- Pt2GePb (Pmn2_1, #31): LDA cell volume V (Z = 2) 146.9 Å³, volume per atom 18.36 Å³
- Ga2NiMg (Cmcm, #63): r2SCAN cell volume V (16 atoms) 243.8 Å³
- GeSnO4 (Cmmm): PET-MAD-S 1.6 (machine-learned potential) cell volume V 128.2 Å³, number of formula units Z 2
- La2Zr2O7 (C2/m): r2SCAN cell volume V (22 atoms) 400.6 Å³, volume per atom 18.21 Å³
- GaInS3 (R3c, #161): PBE cell volume V (hexagonal axes) 623.8 Å³, number of atoms in the cell 30
- ordered W0.8Mo0.2 (C2/m, #12): EAM (force field) cell volume V (10 atoms) 158.7 Å³
- YTi2N3 (I4/mmm): PBEsol cell volume V 132.2 Å³, number of formula units Z 2
- SrSi3N4 (P31c, #159): r2SCAN cell volume V 198.9 Å³, number of atoms in the cell 16, volume per atom 12.43 Å³
- IrKCs2Br6 (Fm-3m, #225): MS-PBEl cell volume V 1526 Å³, number of atoms in the cell 40, volume per atom 38.14 Å³
- In2O3 (P-42_1c, #114): PBEsol cell volume V 306.7 Å³, number of atoms in the cell 20
- Mn2Mg4GeO8 (I4/mmm, #139): r2SCAN cell volume V (Z = 2) 311.1 Å³
- Si2C2O (R-3m, #166): r2SCAN cell volume V (hexagonal axes, Z = 3) 151.2 Å³, volume per atom 10.08 Å³
- InTb3Sb4 (Pm-3m, #221): r²SCAN+rVV10 cell volume V (8 atoms) 238.1 Å³
- SrCuFeO3 (P4/nmm): r²SCAN+U cell volume V (12 atoms) 157.4 Å³
- ZnZr3 (Pmmm, #47): WC cell volume V (Z = 1) 79.74 Å³
- PaRb2I6 (Fm-3m, #225): r²SCAN+rVV10 cell volume V (36 atoms) 1637 Å³, volume per atom 45.46 Å³
- FeMnY3Sb3O14 (R-3m, #166): r2SCAN cell volume V (hexagonal axes) 813.4 Å³, number of atoms in the cell 66
- ordered Sn0.5Ge0.5C3 (P6_3mc, #186): PBEsol cell volume V (16 atoms) 368.6 Å³
- Cd2OSe (Pnma): SevenNet-l3i5 (machine-learned potential) cell volume V 343.4 Å³, number of atoms in the cell 16
- HfN (P6_3mc, #186): PBE cell volume V 59.50 Å³, number of formula units Z 2
- InGaTe2 (I222): PET-MAD-S 1.6 (machine-learned potential) cell volume V 495.4 Å³, number of formula units Z 4
- rock-salt DyAs: revPBE cell volume V 201.0 Å³, number of formula units Z 4, volume per atom 25.12 Å³
- In4SbP3 (P-43m): r2SCAN cell volume V (8 atoms) 222.4 Å³
- Zr5TiSn2 (I4/mmm): PBEsol cell volume V 333.2 Å³, number of atoms in the cell 16
- Sn3AgSr (I4mm, #107): PET-OMat-S (machine-learned potential) cell volume V 288.9 Å³, number of atoms in the cell 10
- Ni3Fe9O16 (P2): r²SCAN+U cell volume V (28 atoms) 294.8 Å³, volume per atom 10.53 Å³
- Na2SrGeS4 (R3c): r2SCAN cell volume V (hexagonal axes, Z = 18) 3361 Å³
- Li2SrTe2 (P-3m1): mBEEF cell volume V (5 atoms) 143.7 Å³
- CoZr6Se2 (P-62m, #189): optPBE-vdW cell volume V 176.8 Å³, number of formula units Z 1
- DyHO (Pnma): r2SCAN cell volume V (Z = 4) 149.4 Å³
- hexagonal close-packed Ti: PBEsol cell volume V (2 atoms) 33.43 Å³
- Hg4CdTe5 (I-4m2, #119): PBEsol cell volume V 694.4 Å³, number of formula units Z 2